Crystal & Space group & Functional & Result \\
\hline
IrCuAl2 & Cmme & DFT (PBE) & volume of the unit cell 218.1 Å³; number of atoms in the cell 16 \\
Li2IrTeSe5 & P21/c, monoclinic & HSE06 hybrid DFT & cell volume V 776.5 Å³; number of atoms in the cell 36 \\
Cd3Hg3SeTe5 & Pmm2, orthorhombic & r2SCAN meta-GGA & unit cell volume 411.4 Å³; number of atoms in the cell 12 \\
diamond cubic Si & Fd-3m & DFT (PBE) & volume of the conventional unit cell (8 atoms) 164.1 Å³; volume per atom 20.52 Å³ \\